CuAgSb2S4 in Pmn21 | DFT-PBEsol | cell volume V 339.9 Å³ | number of atoms in the cell 16 | volume per atom 21.24 Å³
sodium hexafluorobismuthate in R-3 | DFT-HSE06 | unit cell volume (hexagonal axes) 447.8 Å³ | number of atoms in the cell 24
HfTiSi in P4/nmm | mBEEF | volume of the conventional unit cell 103.8 Å³ | number of formula units Z 2
SrIr2Ge2 in Fmmm | PET-OMAD-S (machine-learned potential) | conventional cell volume (Z = 4) 371.5 Å³ | volume per atom 18.57 Å³
CuScS$_{2}$ in P3m1 | DFT-r2SCAN | cell volume 72.44 Å³ | number of atoms in the cell 4
ZrSc$_{2}$Pt$_{3}$Cd$_{3}$ in Amm2 | r²SCAN+D3(BJ) | unit cell volume 339.8 Å³ | number of formula units Z 2 | volume per atom 18.88 Å³
WAl$_{8}$ in I4/mmm | r²SCAN+rVV10 | volume of the unit cell 280.0 Å³ | number of formula units Z 2
PbGe$_{3}$SSe$_{3}$ in Cm | r²SCAN+rVV10 | volume of the conventional unit cell (Z = 2) 384.5 Å³
BaHfAsPO$_{8}$ in Cm | DFT-HSE06 | unit cell volume (Z = 2) 372.2 Å³ | volume per atom 15.51 Å³
BaGe$_{7}$As$_{10}$P$_{2}$ in P$\bar{1}$ | DFT-r2SCAN | unit cell volume (Z = 1) 481.6 Å³
TlPbTe$_{2}$Br$_{2}$ in P4mm | r²SCAN+rVV10 | unit-cell volume (Z = 1) 188.9 Å³ | volume per atom 31.49 Å³
BeZnCd2SeTe3 in Cm | PET-OMAD-S (machine-learned potential) | cell volume V 446.0 Å³ | number of formula units Z 2 | volume per atom 27.87 Å³
In4GeSb2S in Fmm2 | PET-OMat-S (machine-learned potential) | conventional cell volume (32 atoms) 1052 Å³
TaRu in Cmmm | PET-OMAD-S (machine-learned potential) | unit cell volume (8 atoms) 123.7 Å³
MgCu$_{4}$In in F$\bar{4}$3m | DFT-PBEsol | unit-cell volume (24 atoms) 337.6 Å³ | volume per atom 14.07 Å³
LiSr$_{2}$PdH$_{6}$ in P4/mmm | DFT-r2SCAN | conventional cell volume (20 atoms) 223.0 Å³
SiS$_{2}$ in C2 | DFT-r2SCAN | volume of the conventional unit cell (Z = 8) 773.0 Å³ | volume per atom 32.21 Å³
TaV2Mn3 in P4/mmm | MACE-MPA-0 (machine-learned potential) | unit cell volume 77.04 Å³ | number of atoms in the cell 6
Cs$_{3}$Ca$_{2}$Br$_{2}$Cl$_{5}$ in I4/mmm | r²SCAN+rVV10 | unit cell volume (24 atoms) 819.6 Å³
Sc$_{3}$Hf$_{2}$B$_{4}$N$_{3}$ in P3m1 | DFT-r2SCAN | cell volume (12 atoms) 127.9 Å³
CuAu-ordered CuInS$_{2}$ | DFT-PBEsol | volume of the conventional unit cell 83.18 Å³ | number of formula units Z 1 | volume per atom 20.80 Å³
Mg$_{2}$HgSn in Fm$\bar{3}$m | BLYP | unit-cell volume (16 atoms) 381.2 Å³ | volume per atom 23.82 Å³
Ag4Au3In2 in P-1 | DFT-r2SCAN | cell volume V (9 atoms) 164.5 Å³
InAlSb2 in R3m | DFT-PBEsol | unit cell volume (hexagonal axes) 763.5 Å³ | number of atoms in the cell 24 | volume per atom 31.81 Å³